Computed values

formula	space group	system	functional	remark	result
Ti6InBi	Pm-3	(221) surface	r2SCAN	-	surface energy 1.67 J/m2
NaMgBi	F-43m	-	AM05	-	longitudinal speed of sound in a polycrystal 3.272 km/s; transverse speed of sound in a polycrystal 1.886 km/s; elastic Debye temperature 201.3 K
Al3P2As	I-4m2	-	SCAN	-	volume 21.2 Å³/atom
a-Hf18.5La10.7Zr7.8O52.4N10.7	-	-	r²SCAN+rVV10	a learned potential made the glass	density 7.777 g/cm³; Young's modulus 115.468 GPa; mean coordination of the cations 6.361; mean bond length 2.251 Å; formation energy -3.366 eV/atom
Zn2MoO4(TeO3)	P21	Tm on Te's site	r²SCAN with HSE06 band edges	-	unpaired electrons outside 4f shells (charge +3) 0.00; unpaired electrons outside 4f shells (charge +2) 1; unpaired electrons outside 4f shells (charge +1) 0.00; unpaired electrons outside 4f shells (charge 0) 1; unpaired electrons outside 4f shells (charge -1) 0.00
CdSb2	Pna2_1	-	r²SCAN+rVV10 shifted to the HSE06 gap	-	refractive index at long wavelengths 3.41; electronic permittivity 11.7; refractive index at 589 nm 4.60; birefringence at long wavelengths 0.072; birefringence at 589 nm 0.473; onset of direct absorption at 1 per μm 1.35 eV
filled skutterudite EuRu4P12	-	-	r2SCAN	-	interband ε2 (0.5 eV) 21; interband ε2 (0.75 eV) 21; interband ε2 (1 eV) 13; interband ε2 (1.25 eV) 8.0; interband ε2 (1.5 eV) 6.5; interband ε2 (2 eV) 8.5
cubic BaSe (100) deposited on zircon-type TbPO4 (110)	-	-	r²SCAN+rVV10	-	work of separation 0.43 J/m²; shortest distance across 2.81 Å; interface dipole -0.97 eV
K3LiMn2Br9	P-3m1	-	r²SCAN+U+rVV10	-	resistivity times mean free path along worst axis 303 ×10⁻¹⁶ Ω m²; spin polarisation of current 100 %
ZrSe2	P2_1/m	-	r2SCAN	-	elastic constant (C11) 95.8 GPa; elastic constant (C12) 50.2 GPa; elastic constant (C13) 47.9 GPa; elastic constant (C22) 99.8 GPa; elastic constant (C23) 33.4 GPa; elastic constant (C33) 153 GPa
LiVF4	P2_1/c	-	HSE06	-	sizes of the largest moments within atomic spheres (V) 1.52 μB
C17H13F3O5S	P-1	under an applied pressure of 1 GPa	DD-r²SCANH	-	calculated smallest direct gap 3.619 eV
Ni3ZnGa2	P4/mmm	-	r2SCAN	-	plasma frequency 6.56 eV; rms Fermi velocity 6.53 ×10⁵ m/s; resistivity times mean free path 7.66 ×10⁻¹⁶ Ω m²; lowest plasma frequency 6.55 eV; highest plasma frequency 6.58 eV; resistivity times mean free path along best axis 7.46 ×10⁻¹⁶ Ω m²
BaCuBi	P6_3/mmc	-	r²SCAN+rVV10	-	mean Bader charge (Ba) 1.29 e; mean Bader charge (Cu) -0.25 e; mean Bader charge (Bi) -1.04 e
Mg3BN3	P63/mmc	Cr substituting for Mg (4-fold site), 1 in 18	r²SCAN+rVV10	-	substitution energy 2.38 eV
NaScSi2O6	C2/c	T = 300 K	r2SCAN	-	median free path (heat carriers) 12 nm; median speed (heat carriers) 3.7 km/s; median lifetime (heat carriers) 3.4 ps
ordered Mg0.2Cd0.4Hg0.4Se	I-4m2	(001)-plane biaxial strain: +1.6%	HSE06	-	lattice constant a 4.403 Å; lattice constant c 29.82 Å; density 6.003 g/cm³; mean distance to the nearest neighbour 2.650 Å; shortest distance from Cd to its first shell of neighbours 2.669 Å; longest distance from Cd to its first shell of neighbours 2.672 Å
C10H8Br2Cl2CuN2	P2_1/c	-	r²SCAN+rVV10	-	field gradient Vzz (N) -5.38 ×10²¹ V/m²; field gradient's asymmetry (N) 0.13; quadrupole coupling size (N) 2.66 MHz; highest NQR line (N) 2.08 MHz; field gradient Vzz (Cu) -8.44 ×10²¹ V/m²; field gradient's asymmetry (Cu) 0.02
C9H14AgN5S3	P63/m	-	r²SCAN+rVV10	-	mean electron effective mass 1.20 m_e
Ca3Si4P6	P2_1/m	-	r2SCAN	-	electron density of states mass 0.68 m_e; effective density of conduction states at 300 K 1.4e+19 per cm³; distance to the next conduction band 0.38 eV; hole mass 0.71 m_e; hole density of states mass 1.2 m_e; effective density of valence states at 300 K 3.5e+19 per cm³
BeHgZnTe3	Imm2	-	PBEsol	doubtful	mean electronic relative permittivity 10.32; mean lattice thermal conductivity at 300 K 2.895 W/(m K); mean lattice thermal conductivity at 300 K with a single isotope of each element 2.949 W/(m K); long-wavelength refractive index (mean over directions) 3.213
SrPtSnSi2	I4mm	-	r2SCAN	-	interband ε2 (0.5 eV) 48; interband ε2 (0.75 eV) 32; interband ε2 (1 eV) 29; interband ε2 (1.25 eV) 29; interband ε2 (1.5 eV) 16; interband ε2 (2 eV) 15
GePTe	Pnna	-	r²SCAN+rVV10	-	field gradient Vzz (P) -7.40 ×10²¹ V/m²; field gradient's asymmetry (P) 0.38; field gradient Vzz (Te) -57.5 ×10²¹ V/m²; field gradient's asymmetry (Te) 0.21
Rb2C6O4Br2·2H2O	P2_1/c	(11-1) surface, terminated by Br (out of BrH), with half a plane of Rb2O2, H (out of BrH) and OH beneath	r²SCAN+rVV10	-	surface energy 0.26 J/m2
TlCu2Se2	I4/mmm	-	r2SCAN	-	bulk modulus 42 GPa
BaNi5InP2	P4/mmm	-	r2SCAN	-	interband ε2 (3 eV) 5.6; interband ε2 (5 eV) 6.3
a-Hf10.7Zr10La7.3Ti6.6O65.5	-	-	r²SCAN+rVV10	a learned potential made the glass	Cahill-Pohl minimum thermal conductivity at 300 K 0.94 W/(m K); Cahill-Pohl minimum thermal conductivity at high temperature 1.1 W/(m K); longitudinal speed of sound 5.21 km/s; transverse speed of sound 2.67 km/s
K3Al2(PO4)3	Pna21	-	r2SCAN	-	nearest neighbours (P–O) 1.49 Å; nearest neighbours (Al–O) 1.73 Å; nearest neighbours (K–O) 2.63 Å
FrAg2F7	C2/c	-	r2SCAN	-	energy above hull 0.0 meV/atom; density 5.19 g/cm³; formation energy with spin-orbit coupling -1.618 eV/atom
K3ZnNp2O9	P-3m1	-	r2SCAN	-	nearest neighbours (Np–O) 1.97 Å; nearest neighbours (Zn–O) 2.13 Å; nearest neighbours (K–O) 2.88 Å
tetragonal MnFeAs	P4/nmm	(110) surface, ending in MnAs over Fe	r2SCAN	-	work function 4.21 eV
MgMnAsO6	P-31c	-	r²SCAN+U	-	site moments (Mn) 2.53 μB; site moments (O) -0.14 μB